{"compound": "CsRbPtI6", "space_group": "F-43m", "method": "PBEsol", "unit cell volume [Å³]": 1410, "number of atoms in the cell": 36}
{"compound": "orthorhombic lead mercury tin selenide (PbHgSn2Se4)", "space_group": "Cccm", "method": "PBEsol", "unit cell volume [Å³]": 830.3, "number of formula units Z": 4}